First-principles data

Ag3BiCd2O6 (C2/m) by HSE06 + spin-orbit coupling -> undoped conductivity over relaxation time (600 K) 0.0076 ×10¹⁸ per Ω m s, undoped conductivity over relaxation time (900 K) 0.15 ×10¹⁸ per Ω m s
P4Sr3Zn2 (C2/m) by r²SCAN + spin-orbit coupling (remark: The undoped crystal's own electrons and holes change the coefficient by 10 μV/K or more up to 10²⁰ per cm³ at 300 K, up to 10²⁰ at 600 K and up to 10²⁰ at 900 K, and the second set's often at heavier doping and lower temperature too. Those values, of which some even have their sign reversed, hang on the overlap, and on giving electrons and holes the same relaxation time. r2SCAN can close a real gap. HSE06 gives these bands a gap of 0.26 eV) -> undoped conductivity over relaxation time (300 K) 6.6 ×10¹⁸ per Ω m s, undoped conductivity over relaxation time (600 K) 9.9 ×10¹⁸ per Ω m s, undoped conductivity over relaxation time (900 K) 13 ×10¹⁸ per Ω m s
Ag2HgGeTe3S (Cm) by r²SCAN + spin-orbit coupling (remark: The undoped crystal's own electrons and holes change the coefficient by 10 μV/K or more up to 10¹⁹ per cm³ at 600 K and up to 10²⁰ at 900 K, and the second set's often at heavier doping and lower temperature too. Those values, of which some even have their sign reversed, hang on the gap, and on giving electrons and holes the same relaxation time. r2SCAN usually makes a gap too narrow. HSE06 gives these bands a gap of 0.62 eV) -> undoped conductivity over relaxation time (third, 300 K) 0.0028 ×10¹⁸ per Ω m s, undoped conductivity over relaxation time (third, 600 K) 0.16 ×10¹⁸ per Ω m s, undoped conductivity over relaxation time (third, 900 K) 0.85 ×10¹⁸ per Ω m s
KC6O3NH2Cl2 (P-1) by r²SCAN + spin-orbit coupling -> undoped conductivity over relaxation time (900 K) 0.00081 ×10¹⁸ per Ω m s